First-principles data

monoclinic Au₄SbSn₂ (space group #11) was studied in r2SCAN, where its Sb-site Vzz equals 9.63 ×10²¹ V/m², its EFG asymmetry (Sb) equals 0.80, its magnitude of the Sb quadrupole coupling constant equals 126 MHz and its highest pure quadrupole resonance frequency of antimony equals 34.6 MHz.

Within r2SCAN+U, orthorhombic neodymium manganite is found to have a Mn-site Vzz of -0.73 ×10²¹ V/m², an EFG asymmetry (Mn) of 0.14, a magnitude of the Mn quadrupole coupling constant of 5.82 MHz and a highest pure quadrupole resonance frequency of manganese of 1.74 MHz.

Within r2SCAN+rVV10, tetragonal CeSb (cerium monoantimonide) (space group #123) is found to have a Sb-site Vzz of 20.1 ×10²¹ V/m², a magnitude of the Sb quadrupole coupling constant of 264 MHz and a highest pure quadrupole resonance frequency of antimony of 79.2 MHz.

Within r2SCAN+rVV10, C11H11CuNO7 (space group P-1) is found to have a N-site Vzz of -5.69 ×10²¹ V/m², an EFG asymmetry (N) of 0.03, a magnitude of the N quadrupole coupling constant of 2.81 MHz, a highest pure quadrupole resonance frequency of nitrogen of 2.13 MHz, a Cu-site Vzz of -15.5 ×10²¹ V/m² and an EFG asymmetry (Cu) of 0.27.